Calculated properties

barium silver sulfide (BaAg4S3) [R-3c, no. 167], element: Ag, temperature: 600, vacancies: 0 by PET-MAD corrected by r²SCAN+rVV10, by classical dynamics -> log tracer diffusion coefficient of Ag (or its upper limit) at 600 K in the perfect crystal -5.45 log₁₀ of cm²/s, log10 of Ag's ionic conductivity (or its upper limit) at 600 K in the perfect crystal, in dynamics under a potential corrected by DFT -0.26 S/cm, activation energy of Ag's diffusion in the perfect crystal, in dynamics under a potential corrected by DFT 0.24 eV